Computed values

Formula  Symmetry  Functional  Result
TlCuHgS2  P2/c  r2SCAN+rVV10 shifted to the HSE06 gap  static refractive index n(0) 2.96; electronic contribution to the dielectric constant 8.78; refractive index at a wavelength of 589 nm 3.86; double refraction at long wavelengths 0.598; optical birefringence at 589 nm 1.784; absorption threshold for vertical transitions at α = 1 μm⁻¹ 1.71 eV
monoclinic Sr₂CePaO₆  P2₁/c, No. 14  r2SCAN shifted to the HSE06 gap  static refractive index n(0) 1.86; electronic contribution to the dielectric constant 3.48; refractive index at a wavelength of 589 nm 1.89; double refraction at long wavelengths 0.012; optical birefringence at 589 nm 0.007; Abbe number 31
CrZrTiO6  P42nm  r2SCAN+U shifted to the HSE06 gap  static refractive index n(0) 2.53; electronic contribution to the dielectric constant 6.41; refractive index at a wavelength of 589 nm 3.09; double refraction at long wavelengths 0.067; optical birefringence at 589 nm 0.329; absorption threshold for vertical transitions at α = 1 μm⁻¹ 1.75 eV
hexagonal lithium borohydride  P6₃mc, No. 186  r2SCAN shifted to the HSE06 gap  static refractive index n(0) 1.53; electronic contribution to the dielectric constant 2.35; refractive index at a wavelength of 589 nm 1.55; double refraction at long wavelengths 0.026; optical birefringence at 589 nm 0.027; Abbe number 48
monoclinic Ce₂OCl₃  C2/m, No. 12  r2SCAN+U shifted to the HSE06 gap  static refractive index n(0) 2.20; electronic contribution to the dielectric constant 4.82; refractive index at a wavelength of 589 nm 1.75; double refraction at long wavelengths 0.083; optical birefringence at 589 nm 1.037; absorption threshold for vertical transitions at α = 1 μm⁻¹ 1.79 eV
rhombohedral Li₂PdNpO₆  R3, No. 146  r2SCAN shifted to the HSE06 gap  static refractive index n(0) 2.54; electronic contribution to the dielectric constant 6.46; refractive index at a wavelength of 589 nm 2.72; double refraction at long wavelengths 0.037; optical birefringence at 589 nm 0.032; absorption threshold for vertical transitions at α = 1 μm⁻¹ 3.03 eV
trigonal TbYCu₂O₄  P-3m1, No. 164  r2SCAN shifted to the HSE06 gap  static refractive index n(0) 2.06; electronic contribution to the dielectric constant 4.24; refractive index at a wavelength of 589 nm 2.14; double refraction at long wavelengths 0.143; optical birefringence at 589 nm 0.184; Abbe number 16
LiHgI3  Cmc21  r2SCAN+rVV10 shifted to the HSE06 gap  static refractive index n(0) 2.22; electronic contribution to the dielectric constant 4.93; refractive index at a wavelength of 589 nm 2.38; double refraction at long wavelengths 0.166; optical birefringence at 589 nm 0.209; absorption threshold for vertical transitions at α = 1 μm⁻¹ 2.75 eV